First-principles data

With r²SCAN, we obtain for Ag9Si2O8(NO3) (P1) a C44 of 14.1 GPa, a C55 of 12.3 GPa, a C66 of 21.0 GPa, a C14 of 8.9 GPa, a C15 of 0.2 GPa and a C16 of -9.3 GPa.
Calculations on CaGa₂P₂ (R3̄m) with r2SCAN shifted to the HSE06 gap yield a static index of refraction (electronic only) of 3.20, an optical dielectric constant of 10.3, a refractive index at a wavelength of 589 nm of 3.77, a long-wavelength birefringence of 0.124, an optical birefringence at 589 nm of 0.403 and a threshold energy for direct absorption of 1 per micrometer of 1.73 eV.
Calculations on MgF2 (Pbcn) with r²SCAN yield a NN Mg–F separation of 1.96 Å.
Calculations on LiFeP₂O₇ (Aem2) with r2SCAN+U yield a mass per unit volume of 2.66 g/cm³ and an E_compound − E_competing phases of 132 meV/atom.
With HSE06, we obtain for KLiPdF₅ (C2/c) a computed min. direct gap of 2.59 eV.
Calculations on CuCd₂GaTe₄ (I4̄2m) with HSE06 yield a magnetic moment of 0.00 μB/atom.
Calculations on FeNiRh2 (P4/mmm) with r²SCAN yield an unscreened plasma frequency of 6.06 eV, an rms electron group velocity at EF of 4.34 ×10⁵ m/s, a bulk resistivity × electron mean free path of 6.90 ×10⁻¹⁶ Ω m², a plasma frequency along the direction where it is lowest of 5.71 eV, a maximum plasma frequency of 6.23 eV and a product of resistivity and electron mean free path along the most favourable axis of 6.55 ×10⁻¹⁶ Ω m².
Calculations on VMo₁₂Si₂₃ (P1) with HSE06 yield a computed band gap of 0.00 eV.
With r²SCAN, we obtain for La2Rh3Sn5 (Cmc21) an electronic density of states at the Fermi level N(EF) of 0.52 per eV per atom.
Calculations on SrO₂ (C2/c) with r²SCAN yield a C44 of 44.0 GPa, a C55 of 29.7 GPa, a C66 of 20.3 GPa, a C15 of -10.5 GPa, a C25 of -16.6 GPa and a C35 of -2.6 GPa.
With r²SCAN, we obtain for MgPd₂Al (P4/mmm) an electronic density of states at the Fermi level N(EF) of 0.37 per eV per atom.
Calculations on TiNb4Sn (Cmmm) with r²SCAN yield an unscreened plasma frequency of 3.23 eV, an rms electron group velocity at EF of 3.29 ×10⁵ m/s, a bulk resistivity × electron mean free path of 16.5 ×10⁻¹⁶ Ω m², a plasma frequency along the direction where it is lowest of 2.70 eV, a maximum plasma frequency of 4.03 eV and a product of resistivity and electron mean free path along the most favourable axis of 11.1 ×10⁻¹⁶ Ω m².